First-principles data

orthorhombic magnesium cadmium sulfide Mg2CdS3 (Fdd2, No. 43) was studied in HSE06 hybrid DFT, where its total magnetic moment equals 0.00 μB per formula unit. MnFeBO4 (Pnma) was studied in r²SCAN+U, where its magnetic moment equals 0.00 μB/formula unit. Within HSE06 hybrid DFT, Bi16TiO19(SO3)7 (P1) is found to have a magnetic moment of 0.00 μB per formula unit. tetragonal Nb5W4 intermetallic (I4/mmm, No. 139) was studied in r2SCAN meta-GGA, where its total magnetic moment equals 0.00 μB/formula unit. orthorhombic WPO5 (P2_12_12_1, No. 19) was studied in r²SCAN+U, where its magnetic moment equals 1.00 μB per formula unit. Ba2CaB6O12 (R-3) was studied in r2SCAN meta-GGA, where its magnetic moment equals 0.00 μB/formula unit. tetragonal HoTl2In5 intermetallic (P4/mmm, No. 123) was studied in r2SCAN meta-GGA (remark: 4f moments left out), where its magnetic moment per formula unit equals 0.00 μB. Within r2SCAN meta-GGA, cubic ytterbium arsenide YbAs (Fm-3m, No. 225) is found to have a magnetic moment of 0.00 μB/formula unit. Within r²SCAN+rVV10, Ag3PSe4 (I-42m) is found to have a magnetic moment of 0.00 μB per formula unit. cubic titanium nickel germanide Ti6Ni16Ge7 (Fm-3m, No. 225) was studied in DFT (PBE), where its magnetic moment per formula unit equals 0.00 μB. hexagonal Ta3Sc2CoBa6O18 (P-6m2, No. 187) was studied in r²SCAN+rVV10, where its magnetic moment equals 0.00 μB per formula unit. cubic cerium boride CeB6 (Pm-3m, No. 221) was studied in vdW-DF3-opt2, where its magnetic moment per formula unit equals 0.76 μB. orthorhombic CrFePd8Au2 intermetallic (Fmmm, No. 69) was studied in HSE06 hybrid DFT (remark: not the ground state), where its magnetic moment equals 8.07 μB/formula unit. monoclinic IrCo7Ni2 intermetallic (C2/m, No. 12) was studied in DFT-LDA, where its magnetic moment per formula unit equals 12.12 μB. CuGaSi2As4 (I-42m) was studied in HSE06 hybrid DFT, where its total spin moment equals 0.00 μB/formula unit. Ca3Si2As4 (P21/c) was studied in r2SCAN meta-GGA, where its total magnetic moment per formula unit equals 0.00 μB.